First-principles data

## SrCoCuGe2 (space group I-4m2)
r²SCAN results
formation energy relative to the convex hull: 40 meV per atom
cohesive energy: 3.99 eV atom⁻¹
DOS at EF: 0.47 per eV per atom
γ_bare: 5.55 mJ/(mol K²)
crystallographic density Dx: 6.48 g cm⁻³

## LaRhPdAl2 (space group P4/nmm)
r²SCAN results
formation energy relative to the convex hull: 35 meV per atom
cohesive energy: 5.07 eV atom⁻¹
DOS at EF: 0.50 per eV per atom
γ_bare: 5.85 mJ/(mol K²)
crystallographic density Dx: 6.94 g cm⁻³